First-principles data

At the DFT-r2SCAN level, orthorhombic Mo₂PdPt₃ (Pmm2) shows an incompressibility of 282 GPa.
At the HISS level, triclinic PbAg₂SiS₃Se (P1) shows a lowest Γ-point phonon frequency excluding acoustic modes (imaginary reported as negative) of 22.83 cm^-1.
At the DFT-r2SCAN level, TlIn3S5 (C2/m) shows an elastic tensor component C11 of 49.1 GPa, an elastic tensor component C12 of 16.3 GPa, an elastic tensor component C13 of 29.6 GPa, an elastic tensor component C22 of 89.1 GPa, an elastic tensor component C23 of 31.1 GPa and an elastic tensor component C33 of 69.4 GPa.
According to DFT-HSE06, orthorhombic Gd₃VO₇ (C222₁) has a calculated band gap Eg of 2.88 eV.
At the DFT-r2SCAN level, rhombohedral Ta₂Cr₃Fe (R3̄m) shows a modulus of the Cr atomic spin moment with SO coupling of 0.43 Bohr magnetons, a modulus of the Fe atomic spin moment with SO coupling of 2.40 Bohr magnetons and a spin contribution to the total magnetic moment with SOC of 3.46 μB per formula unit.
According to r²SCAN+U and HSE06, monoclinic CuMgCoF₆ (C2/c) has a max. polar LO freq. of 594 cm^-1.
At the DFT-PBEsol level, SrZrO3 (Pmc21) shows a median photon energy hν for optical transitions of 8.018 eV.
According to r²SCAN+rVV10, CsCu2AtCl2 (P21/m) has an electron effective mass m* of 0.36 mₑ.
According to r²SCAN with HSE06 band edges, an O interstitial in tetragonal BaLa₂PtO₅ (P4/mbm) (in the growth that favours it most) (remark: further charges may be stable) has a formation energy in the 0 charge state with the Fermi level at the valence band maximum of 1.51 eV, a formation energy in the -1 charge state with the Fermi level at the valence band maximum of 2.84 eV and a formation energy in the -2 charge state with the Fermi level at the valence band maximum of 5.17 eV.
At the r²SCAN+rVV10 level, a (0001)-oriented surface of trigonal CaZn₂Sb₂ (P3̄m1) (terminated by Zn over Sb) shows an out-of-plane displacement of outer zinc atoms (positive away from the slab centre) of -0.39 Å.
At the r²SCAN+rVV10 level, triclinic RbSeS (P1̄) shows a weighted surface energy γ̄ (Wulff shape) of 0.23 J m-2, a dominant facet family's share of the equilibrium crystal shape (ECS) area of 21 %, a flatness of the crystal's equilibrium form of 1.12, an elongation of the equilibrium crystal habit of 1.08, a sphericity (Wulff construction) of 0.92 and an E_form (5 nm NP) of -0.730 eV/atom.
According to r²SCAN+rVV10, triclinic C₁₆H₂₀Gd₂O₂₀S₂ (P1̄) has a paramagnetic Curie temperature θp of 0.036 K.
According to HSE06 + SOC, tetragonal Al₂GeTe (I4̄2d) has an electrical conductivity per relaxation time σ/τ of the undoped material at 900 K of 0.00098 ×10¹⁸ per Ω m s.
At the DFT-r2SCAN level, Mg2SbSe (R-3m) (remark: metallic, and in good metals electrons carry most of the heat) shows a ratio of bulk to shear moduli (K/G) of 3.43, a longitudinal speed of sound of 4.19 km s⁻¹, a vt of 1.92 km s⁻¹, an average speed of sound of 2.17 km s⁻¹, a θ_Debye of 227 K and a minimum lattice thermal conductivity of 0.56 W/(m K).
At the PET-OMAD-S (machine-learned potential) level, trigonal HfWTiN₃ (P3̄m1) shows a lowest Γ-point phonon frequency excluding acoustic modes (imaginary reported as negative) of -46.85 cm^-1.
At the DFT-r2SCAN level, tetragonal Ag₆Se₂S (P4₂/mnm) shows a calculated band gap Eg of 0.42 eV.
At the DFT-r2SCAN level, trigonal SnGe₄Si₇ (P3m1) (-1.5% biaxial strain in the (0001) plane) shows a volume of 21.5 Å³/atom.
According to r²SCAN with HSE06 band edges, Li in an interstitial position in monoclinic zirconia (in the growth that favours it most) has a formation energy in the +1 charge state with the Fermi level at the valence band maximum of -3.29 eV.
According to Boltzmann equation in PET-MAD, on a structure that the potential relaxed and DFT didn't, orthorhombic potassium calcium bromide (KCaBr₃) (Pnma) (temperature: 300) has a wave-like tunneling fraction of κL at 300 K from the Boltzmann transport equation with a machine learning potential of 33.62 %, a Γ_4ph/Γ_total of heat-carrying modes (300 K, BTE, ML potential) of 21.2 %, a MFP below which phonons contribute 50% of κ_lat at 300 K (ML potential, BTE) of 3.2 nm, an a-axis lattice thermal conductivity at 300 K (BTE, machine-learned potential) of 0.65 W/(m K), a κ_lat along the b axis at 300 K from the phonon Boltzmann equation with a machine-learned potential of 0.70 W/(m K) and a lattice thermal conductivity along the c axis at 300 K (BTE, MLIP) of 0.56 W/(m K).
At the DFT-r2SCAN level, tetragonal LaRhAl₄Si₂ (P4/mmm) shows a CIELAB lightness L* of 79, an a* value of 0.00, a b* of 4 and a CIELAB chroma C* of 4.
According to DFT-r2SCAN, a (101)-oriented surface of tetragonal Cr₂CoB₂ (P4/mbm) (9.1 Å film) has a DOS near EF (about ±0.2 eV) of 0.534 states/eV per atom and a near-EF spin polarization of 47.44 %.
At the DFT-r2SCAN level, the (11-20) surface of Ni2Cu2Al3 (R3m) (4.0 Å film) shows a surface energy of 1.60 J m-2.
According to DFT-HSE06, a substitutional I impurity at the Te site in rock-salt barium telluride has a (+/0) donor level above the valence band of 2.26 eV and a donor ionization energy (+/0) of 0.04 eV.
According to r²SCAN+rVV10 with HSE06 band edges, the Ba₂ZrO₄(001) [I4/mmm]/Mg₂NF(001) [I4₁/amd] heterojunction has a valence-band edge of the film above that of the substrate of -1.49 eV and a conduction-band edge of the film above that of the substrate of -0.548 eV.